First-principles data

r2SCAN meta-GGA run on cubic HfCo4Au (space group F-43m) finished: occupation n_5d per Hf atom = 3.3, hafnium 5d band centre (filled states only, Fermi level at zero) = -2.96 eV, occupation n_3d per Co atom = 7.7, cobalt 3d band centre (filled states only, Fermi level at zero) = -2.80 eV, occupation n_5d per Au atom = 9.6, gold 5d band centre (filled states only, Fermi level at zero) = -5.34 eV
r2SCAN meta-GGA run on tetragonal Mn3ZnGa2 (space group P4/mmm) finished: d(log moment)/d(log volume) = 0.90, bulk modulus = 86.8 GPa